At the r2SCAN with HSE06 band edges level, a V_Y center in CuOSeY in P4/nmm (growth conditions most conducive to defect formation) (remark: further charges may be stable) shows a formation energy with the Fermi level at midgap of 1.55 eV.
At the r2SCAN+rVV10 and r2SCAN level, CdC2H3PO3·H2O in Pmn21 (remark: signs depend on the cell's orientation) shows an e15 component of the piezoelectric stress tensor of 0.45 C/m², an e24 component of the piezoelectric stress tensor of 0.05 C/m², an e31 component of the piezoelectric stress tensor of 0.43 C/m², an e32 component of the piezoelectric stress tensor of 0.18 C/m² and an e33 component of the piezoelectric stress tensor of 0.24 C/m².
According to r2SCAN, EuIrOsSi2 in I-4m2 has a shortest Ir–Si bond length of 2.39 Å, a shortest Os–Si bond length of 2.39 Å and a shortest Eu–Si bond length of 3.22 Å.
At the r2SCAN level, Cs2U2O7 in C2/m shows a maximum polar-mode LO frequency ωLO of 874 1/cm.
According to r2SCAN+rVV10, Th4OsRhTe2 in P2/m has a density of states at the Fermi energy including spin-orbit interaction of 0.55 per eV per atom.
According to r2SCAN+U and HSE06, Cr3NiO16P4 in Pm has a maximum thickness-shear-mode (TSM) coupling coefficient k² of 1.0 %, a maximum e31,f of a clamped film of 0.23 C/m² and an energy-harvesting figure of merit FOM_max of 0.7 GPa.
At the r2SCAN+rVV10 level, Ba2CdTe3 in Pnma shows a formation energy of -1.6 eV/atom.
At the r2SCAN+rVV10 level, P-3m1 HfS2(0001) on P-4m2 InGaP2(100) [zincblende (110)] shows a W_sep of 0.247 J m⁻², a shortest nearest-neighbor distance across the interface of 3.14 Å and an interfacial dipole energy of 0.119 eV.
According to HSE06, CaLaMn2O6 in P21/m has a computed Eg (one spin channel) of 4.38 eV.
At the HSE06 level, a C_i center in Si40N40O20 glass (remark: this method missed its lab check in oxides; a learned potential made the glass) shows a σ of the vertical level E − EV over sites, q = +2 → +1 of 0.53 eV, a σ of the vertical level E − EV over sites, q = +1 → +2 of 0.60 eV, a σ of the vertical level E − EV over sites, q = +1 → 0 of 1.26 eV, a σ of the vertical level E − EV over sites, q = 0 → -1 of 0.42 eV, a σ of the vertical level E − EV over sites, q = -1 → 0 of 0.80 eV and a σ of the vertical level E − EV over sites, q = -2 → -1 of 1.18 eV.
According to PBEsol, Zr substituting for Hf (site 1 of 2) in HfTiS3Se in P-1 (1 in 4) (remark: doubtful: the cells may differ in a second way, such as a distortion that only some of them made, so their differences needn't come from the stated change) has a computed HOMO-LUMO energy gap ΔEHL of 0.046 eV.
According to HSE06+SOC, the Si0.09375Ge0.90625/GaAs0.75P0.125Sb0.125 heterojunction, (110) orientation, at the in-plane lattice constant of Ge has a ΔEv (Si0.09375Ge0.90625 relative to GaAs0.75P0.125Sb0.125) of 0.378 eV, a computed energy gap of Si0.09375Ge0.90625 of 0.749 eV and a computed energy gap of GaAs0.75P0.125Sb0.125 of 1.197 eV.